DFT results

monoclinic Ba$_2$ReH$_7$ (Cm), (001)-plane biaxial strain: -1.6% by DFT (r2SCAN) → static dielectric constant 10.7
cubic RhPSe (P2$_1$3) by DFT (r2SCAN) → static dielectric constant 20.5
HgCdTe2 (Cm) by r²SCAN and r²SCAN+rVV10 → static dielectric constant 16.2
monoclinic BaTi$_2$(P$_2$O$_7$)$_2$ (C2/c) by r²SCAN+U and HSE06 → static dielectric constant 9.9
cubic LiZrIrSn (F-43m) by DFT (PBEsol) → static dielectric constant 27.6
rhombohedral SrCd$_2$TeO$_6$ (R-3) by DFT (r2SCAN) → static dielectric constant 15.7
rhombohedral In$_2$GaAl$_2$N$_5$ (R3m), uniaxially strained by -1% along [1-100] by DFT (PBEsol) (remark: doubtful) → static dielectric constant 11.1
Y3SbO3 (C2/m) by DFT (r2SCAN) → static dielectric constant 24.5